formula; space group; system; expt.; method; remark; result
ZrHfN2I2; Pmm2, orthorhombic; temperature: 300, carriers: holes, doping: 19; -; r2SCAN; -; "second-best-axis μp at 300 K computed with AMSET 38 cm² V⁻¹ s⁻¹; polar optical phonon (POP) fraction of intrinsic hole scattering at 300 K 95 %; AMSET-calculated mobility at 300 K for a hole concentration of 10¹⁹ cm⁻³ 65 cm² V⁻¹ s⁻¹; AMSET-predicted p-type electrical conductivity at a carrier density of 10¹⁹ cm⁻³ and T = 300 K 104 S/cm; dimensionless figure of merit at 300 K, optimized over hole concentration, for an assumed phonon thermal conductivity 0.15; valence-band deformation potential 3.2 eV"
FeF4; Fdd2, orthorhombic; -; -; r²SCAN+U; -; "spontaneous magnetization 0.00 T; FM stabilisation energy against the most favourable competing order -9.5 meV per magnetic atom"
tetragonal scheelite VBiO4; -; -; -; evGW0; -; calculated band-gap energy 3.83 eV
Cu6Ca2P5; I4/mmm, tetragonal; spin polarization neglected; -; r2SCAN; -; "crystal density 5.26 g/cc; energy of cohesion 3.97 eV atom⁻¹; total DOS at the Fermi energy 0.17 per eV per atom"
MnLi4H6; Im-3m, cubic; -; -; r2SCAN; the magnetic order is undecided; net magnetization 0.00 μB per atom
Cd3MgLiP3; Cm, monoclinic; -; -; r2SCAN; -; atomic volume 21.4 Å³/atom
fcc Ca; -; -; -; WC; -; "DOS near EF (about ±0.2 eV) 1.208 states/eV per atom; mean Fermi velocity ⟨vF⟩ 3.981 10⁵ m/s"
CaTe3; Im-3m, cubic; -; -; r²SCAN+rVV10; -; "lowest principal plasma energy 7.46 eV; total solar absorptance of a smooth, flat surface 14 %; plasmonic FOM (−Re ε/Im ε) at 532 nm 7.23; spectral reflectance at 532 nm 90 %; visible light transmittance of a film 10 nm thick 79 %"
Cr2NiSe4; C2/m, monoclinic; -; -; r2SCAN; -; atomic volume 18.8 Å³/atom
BNO4; I-4; -; -; HSE06@PBE; -; calculated band-gap energy 9.05 eV
GaSe; C2/m, monoclinic; -; GaSe (phase not stated): band gap = 2.13 eV (0 K); HSE06+D3; -; calculated band-gap energy 2.31 eV
ZrHCl; R-3m; -; -; r²SCAN+rVV10; -; "crystal density 4.66 g/cc; signed distance to the hull of all other phases (positive above) 55 meV/atom; energy of cohesion 4.50 eV atom⁻¹; total DOS at the Fermi energy 0.27 per eV per atom"
Li5SbS; P4/mmm, tetragonal; -; -; r²SCANh; -; E_form -1.04 eV atom⁻¹
Al–0.1 at.% Y alloy (200 nm grain size, Σ5(310) GBs); -; -; -; PBE; -; E_segr -1.41 eV
RuTaTi2; Fm-3m, cubic; -; -; phonons alone in PBEsol, at 300 K; -; electron λ_mfp(300 K) 2.6 nm
K3Bi2P3O12; P-3, trigonal; -; -; HSEsol; -; "calculated minimum direct band gap 5.12 eV; calculated band-gap energy (incl. SOC) 4.13 eV; crystal density 4.50 g/cc; signed distance to the hull of all other phases (positive above) 36 meV/atom"
TaSiAs; P4/nmm; -; -; r2SCAN; -; "lowest principal value of ρe-ph at 300 K from the r2SCAN functional 42.26 μΩ cm; resistivity anisotropy ρ_max/ρ_min (r2SCAN) 1.02; phonon contribution to the resistivity at 77 K (Ziman formula, r2SCAN meta-GGA) 5.90 μΩ cm; r2SCAN phonon-limited TCR at 300 K 0.38 % per K; τ_Drude(300 K) 15.1 fs; ħω_p (r²SCAN) 2.76 eV"
InZnIO6; P4_2nm, tetragonal; -; -; r²SCAN+rVV10; -; signed distance to the hull of all other phases (positive above) -44 meV/atom
LaAs2; Cc, monoclinic; -; -; DD-r²SCANH with spin-orbit coupling; -; difference between the lowest direct and fundamental band gaps (E_dir − Eg) in DD-r2SCANH 0.21 eV
In2NiBa7; Imm2, orthorhombic; -; -; r2SCAN; -; "highest magnetic moment on any atom 0.15 μ_B; spontaneous magnetization 0.00 T; abs(P(EF)) 0.0 %; FM stabilisation energy against the most favourable competing order -16 meV per magnetic atom"
ZrOsSi; Ima2; -; -; r2SCAN; -; "crystal density 10.78 g/cc; energy of cohesion 7.07 eV atom⁻¹; total DOS at the Fermi energy 0.31 per eV per atom"
sulvanite-type TaCu3Se4; P-43m, cubic; temperature: 600, doping: 20; -; r2SCAN; -; calculated bandgap including spin-orbit coupling (negative if the bands overlap) 1.75 eV
Tc2BH; R-3m, rhombohedral; -; -; r2SCAN; -; E_form -0.17 eV atom⁻¹
GeZnSn2O6; R3, rhombohedral; -; -; vdW-DF-C09; -; hole effective mass mh* harmonically averaged over directions 1.742 m_0